DFT results

With r2SCAN, we obtain for WMo₂Ni₂ (I4mm, tetragonal) a cell volume V (Z = 2) of 136.3 Å³ and a volume per atom of 13.63 Å³.